{"compound": "YScSn6", "space_group": "P4/mmm", "method": "N12", "unit cell volume (8 atoms) [Å³]": 192.9, "volume per atom [Å³]": 24.11}
{"compound": "HfTi4MoSi4", "space_group": "P4/m", "method": "GGA-PBEsol", "unit-cell volume [Å³]": 150.4, "number of formula units Z": 1}
{"compound": "YWO4", "space_group": "Cmmm", "method": "r²SCAN+U", "unit cell volume [Å³]": 156.8, "number of atoms in the cell": 12, "volume per atom [Å³]": 13.07}
{"compound": "Zr6CN5", "space_group": "C2/m", "method": "r²SCAN", "volume of the conventional unit cell (Z = 2) [Å³]": 293.8}